- epsilon-FeSi in P213: PET-OMat-S (machine-learned potential) unit cell volume (Z = 4) 87.90 Å³, volume per atom 10.99 Å³
- Nb₇Mo in P4/mmm: r2SCAN unit cell volume 141.2 Å³, number of atoms in the cell 8
- Co₂Pt₂GeSi₃ in Pm: PET-OMat-S (machine-learned potential) unit cell volume (8 atoms) 110.8 Å³, volume per atom 13.85 Å³
- Sc₂ZrNi₂CuSn₃ in Imm2: r2SCAN unit cell volume (Z = 2) 348.8 Å³
- Mo₂CrRuN₄ in P3̄m1: TM unit cell volume 76.14 Å³, number of atoms in the cell 8
- Na3Cu7S7 in P-6m2: r2SCAN unit cell volume (17 atoms) 291.9 Å³, volume per atom 17.17 Å³
- rubidium hydride (RbH) in P6₃/mmc: PBEsol unit cell volume 102.0 Å³, number of atoms in the cell 4
- CaCo2Ge2 in I4/mmm: PBEsol unit cell volume (10 atoms) 156.6 Å³
- Ba₆Sn₂Bi in P6̄2m: r2SCAN unit cell volume 403.1 Å³, number of atoms in the cell 9
- PdAl₂ in Fm3̄m: PET-MAD-S 1.6 (machine-learned potential) unit cell volume (12 atoms) 207.1 Å³
- spinel magnesium indate: PBE unit cell volume (Z = 8) 741.4 Å³
- CsPbIBr2 in P4/mmm: PET-OMAD-S (machine-learned potential) unit cell volume 215.7 Å³, number of formula units Z 1
- Pt6GeSi2 in P31m: PBEsol unit cell volume (9 atoms) 132.3 Å³
- CsICl₆ in R3̄: PET-MAD-S 1.6 (machine-learned potential) unit cell volume (hexagonal axes, 24 atoms) 771.4 Å³, volume per atom 32.14 Å³
- In₃Al₃P₅As in P3m1: MACE-MPA-0 (machine-learned potential) unit cell volume (Z = 1) 287.5 Å³
- CuScCl₄ in I4̄: r2SCAN unit cell volume 321.2 Å³, number of formula units Z 2
- Sr₅SiO₄Br₆ in C2/c: r2SCAN unit cell volume (Z = 4) 1540 Å³, volume per atom 24.06 Å³
- SrBeSi₂N₄ in P6̄2c: r2SCAN unit cell volume (Z = 2) 192.6 Å³
- TaBr₂F₂ in Pc: r2SCAN+rVV10 unit cell volume 491.4 Å³, number of formula units Z 4
- HgLi₂AcBi₂ in P3̄m1: r2SCAN unit cell volume 164.0 Å³, number of formula units Z 1
- AuSi₂ in I4/mmm: SevenNet-0 (machine-learned potential) (remark: doubtful: it relaxed to a cell whose proportions differ from the given one's by over 8%) unit cell volume (6 atoms) 101.2 Å³, volume per atom 16.87 Å³
- BaCoZnAl in R3m: PBEsol unit cell volume (hexagonal axes) 264.9 Å³, number of formula units Z 3
- ScZrBi in I4/mmm: PBEsol unit cell volume 279.6 Å³, number of formula units Z 4
- Li6CoAl3 in Pmm2: PBE unit cell volume 318.0 Å³, number of atoms in the cell 20